{"compound": "Pnma NiSi(111) on Fm-3m ZrO2(111)", "method": "r2SCAN+rVV10", "remark": "this method failed a lab check: work of separation", "work of separation [J/m²]": 1.43}
{"compound": "C12H12I2N2Zn", "space_group": "C2/c", "method": "r2SCAN+rVV10", "N 2p electron count per atom (filled states)": 3.7, "nitrogen 2p band centre (filled states only, valence band top at zero) [eV]": -4.86, "H 1s electron count per atom (filled states)": 0.7, "hydrogen 1s band centre (filled states only, valence band top at zero) [eV]": -5.47, "Zn 3d electron count per atom (filled states)": 10, "zinc 3d band centre (filled states only, valence band top at zero) [eV]": -5.51}